{"formula": "tetragonal Mg2Au2In", "sg": "P4/mbm", "xc": "r²SCAN", "density of states at the Fermi level [per eV per atom]": 0.27}
{"formula": "orthorhombic Ba4MgAu3", "sg": "Pmm2", "xc": "r²SCAN", "density of states at the Fermi level [per eV per atom]": 0.72}
{"formula": "Ca2LaGa4", "sg": "Immm", "xc": "r²SCAN", "density of states at the Fermi level [per eV per atom]": 0.50}
{"formula": "tetragonal SrAu3Ge", "sg": "I4mm", "xc": "r²SCAN", "density of states at the Fermi level [per eV per atom]": 0.39}
{"formula": "orthorhombic ScNb3C4", "sg": "Cmmm", "xc": "r²SCAN", "density of states at the Fermi level [per eV per atom]": 0.29}
{"formula": "monoclinic LaSbO", "sg": "C2/m", "xc": "r²SCAN", "density of states at the Fermi level [per eV per atom]": 0.016}
{"formula": "Pr6Fe13Ag", "sg": "I4/mcm", "xc": "r²SCAN", "density of states at the Fermi level [per eV per atom]": 0.84}
{"formula": "orthorhombic BaVN3", "sg": "Cmcm", "xc": "r²SCAN", "density of states at the Fermi level [per eV per atom]": 0.12}
{"formula": "orthorhombic Zr2Pt4Al3", "sg": "Cmce", "xc": "r²SCAN", "density of states at the Fermi level [per eV per atom]": 0.50}
{"formula": "tetragonal Sr2Ag3ZnGe4", "sg": "P-4m2", "xc": "r²SCAN", "density of states at the Fermi level [per eV per atom]": 0.34}
{"formula": "CoNiCu", "sg": "P3m1", "xc": "r²SCAN", "density of states at the Fermi level [per eV per atom]": 0.69}
{"formula": "monoclinic Rh5IrB4", "sg": "C2/m", "xc": "r²SCAN", "density of states at the Fermi level [per eV per atom]": 0.47}